With phonons alone in r2SCAN, at 300 K, we obtain for tetragonal ScTi2Cu4 (#139) an electron MFP at 300 K (r²SCAN, incl. SOC correction if any) of 5.8 nm and a ρph(300 K) of 25.01 μΩ-cm.
With DFT-r2SCAN, we obtain for tetragonal Sc2TiPt9 (#123) a bulk modulus B0 of 231 GPa.
With DFT-r2SCAN, we obtain for TiCoSn (Pnma) an average QTAIM atomic volume of Ti of 11.5 Å3, an average QTAIM atomic volume of Co of 15.0 Å3 and an average QTAIM atomic volume of Sn of 23.3 Å3.
With r2SCAN+rVV10, we obtain for FeZr4Ru3Te4 (Pm) a cell volume per atom of 18.5 Å³ per atom.
With DFT-HSE06, we obtain for tetragonal Pd7Zn (#139) a lowest zone-center optical phonon frequency (negative if imaginary) of 97.42 1/cm.
Calculations on orthorhombic Ca2LaGa4 (#71) with DFT-r2SCAN yield a calcium electric field gradient (Vzz) of -0.82 ×10²¹ V/m², an electric field gradient asymmetry η at the calcium nucleus of 0.35, a Ca quadrupolar coupling magnitude of 0.809 MHz, a maximum calcium nuclear quadrupole resonance (NQR) frequency of 0.171 MHz, a lanthanum electric field gradient (Vzz) of -3.85 ×10²¹ V/m² and an electric field gradient asymmetry η at the lanthanum nucleus of 0.24.
Calculations on rhombohedral Tl4Y3PuSe8 (#166) with r2SCAN+rVV10 yield an in-plane (ab) electron effective mass of 7.6 m₀.
With DFT-r2SCAN, we obtain for hexagonal NiSi (#191) a shear modulus G of 102 GPa and a Young's modulus E of 257 GPa. In experiments on NiSi (Pnma), the Young's modulus is 132 GPa (average for polycrystalline thin film).
Calculations on willemite-type Zn2GeO4 (uniaxially strained by -2% along [0001]) with DFT-HSE06 yield a mean transverse normal strain of 0.623 %.
With DFT-r2SCAN, we obtain for Mn2CoB2 (Cmmm) a lowest zone-center optical phonon frequency (negative if imaginary) of 238.7 1/cm.
With DFT-r2SCAN, we obtain for tetragonal CePt2Si2 (#129) a density of states at the Fermi level with spin-orbit coupling of 0.62 per eV per atom.
Calculations on cubic Cd3ZnS4 (#215) with DFT-r2SCAN yield a convex hull distance ΔE_hull of 13 meV atom⁻¹, a cohesive energy Ec of 2.90 eV per atom and a mass per unit volume of 4.63 g/cc.